{"compound": "Sc8Te", "space_group": "P-62m", "method": "PBEsol + SOC", "Eliashberg coupling constant λ": 0.34, "percentage of the electron-phonon coupling constant λ from the three lowest branches [%]": 25, "superconducting critical temperature Tc [K]": 0.00, "Tc (anisotropic) [K]": 0.11, "phonon-enhanced Sommerfeld coefficient [mJ/(K² mol of formula units)]": 31, "DOS at EF summed over both spin channels [per eV per atom]": 1.10}
{"compound": "Li3Pb", "space_group": "Fm-3m", "method": "r²SCAN", "Eliashberg coupling constant λ": 0.49, "percentage of the electron-phonon coupling constant λ from the three lowest branches [%]": 58, "superconducting critical temperature Tc [K]": 0.65, "Tc (anisotropic) [K]": 0.70, "superconducting transition temperature from the McMillan formula [K]": 0.91, "Allen–Dynes Tc [K]": 0.93}
{"compound": "A15 Mo3Sn", "space_group": "Pm-3n", "method": "r²SCAN", "Eliashberg coupling constant λ": 0.48, "percentage of the electron-phonon coupling constant λ from the three lowest branches [%]": 14, "superconducting critical temperature Tc [K]": 1.3, "Tc (anisotropic) [K]": 1.4, "superconducting transition temperature from the McMillan formula [K]": 1.4, "Allen–Dynes Tc [K]": 1.4}
{"compound": "TaNbMn2", "space_group": "P4/mmm", "method": "r²SCAN", "Eliashberg coupling constant λ": 0.13, "percentage of the electron-phonon coupling constant λ from the three lowest branches [%]": 26, "superconducting critical temperature Tc [K]": 0.00, "Tc (anisotropic) [K]": 0.00, "phonon-enhanced Sommerfeld coefficient [mJ/(K² mol of formula units)]": 2.7, "DOS at EF summed over both spin channels [per eV per atom]": 0.26}
{"compound": "Zr4SiN2", "space_group": "Cmcm", "method": "r²SCAN", "Eliashberg coupling constant λ": 0.53, "percentage of the electron-phonon coupling constant λ from the three lowest branches [%]": 15, "superconducting critical temperature Tc [K]": 2.4, "Tc (anisotropic) [K]": 2.6, "superconducting transition temperature from the McMillan formula [K]": 2.8, "Allen–Dynes Tc [K]": 2.8}
{"compound": "SrYPt2As2", "space_group": "P6_3/mmc", "method": "r²SCAN", "Eliashberg coupling constant λ": 0.43, "percentage of the electron-phonon coupling constant λ from the three lowest branches [%]": 13, "superconducting critical temperature Tc [K]": 0.31, "Tc (anisotropic) [K]": 0.34, "superconducting transition temperature from the McMillan formula [K]": 0.35, "Allen–Dynes Tc [K]": 0.36}
{"compound": "Hf2GaSb3", "space_group": "P-4m2", "method": "r²SCAN", "Eliashberg coupling constant λ": 0.43, "percentage of the electron-phonon coupling constant λ from the three lowest branches [%]": 22, "superconducting critical temperature Tc [K]": 0.41, "Tc (anisotropic) [K]": 0.46, "superconducting transition temperature from the McMillan formula [K]": 0.46, "Allen–Dynes Tc [K]": 0.47}
{"compound": "CaAu2", "space_group": "Imma", "method": "PBEsol + SOC", "Eliashberg coupling constant λ": 0.27, "percentage of the electron-phonon coupling constant λ from the three lowest branches [%]": 40, "superconducting critical temperature Tc [K]": 0.00, "Tc (anisotropic) [K]": 0.00, "phonon-enhanced Sommerfeld coefficient [mJ/(K² mol of formula units)]": 3.0, "DOS at EF summed over both spin channels [per eV per atom]": 0.33}
{"compound": "BaPtSi", "space_group": "P2_13", "method": "r²SCAN", "Eliashberg coupling constant λ": 0.17, "percentage of the electron-phonon coupling constant λ from the three lowest branches [%]": 14, "superconducting critical temperature Tc [K]": 0.00, "Tc (anisotropic) [K]": 0.00, "phonon-enhanced Sommerfeld coefficient [mJ/(K² mol of formula units)]": 1.7, "DOS at EF summed over both spin channels [per eV per atom]": 0.21}
{"compound": "SrCaN", "space_group": "C2/m", "method": "r²SCAN", "Eliashberg coupling constant λ": 0.09, "percentage of the electron-phonon coupling constant λ from the three lowest branches [%]": 17, "superconducting critical temperature Tc [K]": 0.00, "Tc (anisotropic) [K]": 0.00, "phonon-enhanced Sommerfeld coefficient [mJ/(K² mol of formula units)]": 2.1, "DOS at EF summed over both spin channels [per eV per atom]": 0.28}